{"compound": "Mn1 Se4 V2", "space_group": "C2/m, #12", "method": "r²SCAN", "conventional cell volume [Å³]": 281.8, "number of atoms in the cell": 14}
{"compound": "Ba2 Ni1 Sr6", "space_group": "Fm-3m, #225", "method": "r²SCAN", "volume of the unit cell (36 atoms) [Å³]": 1868, "volume per atom [Å³]": 51.89}
{"compound": "O6 Sn1 Sr2 Ti1", "space_group": "Pmm2, #25", "method": "PBE", "unit cell volume [Å³]": 131.8, "number of atoms in the cell": 10, "volume per atom [Å³]": 13.18}
{"compound": "CH3Cl3Sn", "space_group": "Pnma, #62", "method": "HSE06+D3", "conventional cell volume (Z = 4) [Å³]": 684.8}